Calculated properties

formula	space group	method	unit-cell volume (hexagonal axes) [Å³]	number of atoms in the cell	volume per atom [Å³]
BaBi2HfO6	R3	DFT (PBEsol)	483.0	30	16.10